DFT results

According to r²SCAN, InAg2Sc in Fm-3m has a compression modulus of 96 GPa.

According to r²SCAN, V4Si2C in Pbam has a C_abs/V of a small sphere in water (400–700 nm) of 13 μm²/μm³ and a C_abs/V of a small sphere in water (700–1350 nm) of 4.5 μm²/μm³.

According to r²SCAN, NiAlLa2O6 in C2/m has an average bond length from Ni to its 6 closest atoms of 1.957 Å and an average bond length from Al to its 6 closest atoms of 1.900 Å.

According to r²SCAN, NbSc2LiN4 in Fmm2 has an n-type DOS effective mass of 1.0 m₀, a conduction band effective density of states N_c at 300 K of 2.6e+19 cm^-3, an energy offset of the second conduction band from the first of 1.01 eV, an effective mass of holes of 0.97 m₀, a hole DOS mass m_dh of 1.8 m₀ and an effective DOS N_v (T = 300 K) of 6.3e+19 cm^-3.

According to r²SCAN, the (11-20) facet of Cd5Te4Se in P3m1 has an E_surf of 0.23 J m-2.

According to r²SCAN, from the optical spectrum, CaNa3Si8 in P-3m1 has an ω_p,intra of 3.57 eV.

At the rVV10 level, ZnCdI3Br in P1 shows a formation energy from the elements of -0.91 eV/atom.

At the HSE06 level, interstitial chlorine diffusion in θ-Al2O3 (q = +1) shows a migration barrier along [0 1 0] of 0.21 eV.

At the r²SCAN level, TaSr2LiN3F in Pbca shows a valence-band separation E_v1 − E_v2 of 0.00 eV.

According to r²SCAN, CuMg2(AsO4)2 in P-1 (at 300 K) has an a-axis lattice thermal conductivity of 14 W/(m K), a lattice contribution to the b-axis thermal conductivity of 11 W/(m K) and a κ_ph ∥ c of 9.8 W/(m K).

According to r²SCAN, Nb2TiSrN5 in P2_1/c has a magnetic moment of 0.00 Bohr magnetons per atom.

According to r²SCAN, dilute titanium at the molybdenum position (Ti_Mo) in WC-type MoN has a ΔH_sol at saturation of -0.79 eV and a volume change of -1.5 Å³ per solute atom.